compound	symmetry	method	DD-r²SCANH direct–fundamental gap difference Eg,dir − Eg [eV]
orthorhombic BaI2	Pnma	DD-r²SCANH with spin-orbit coupling	0.00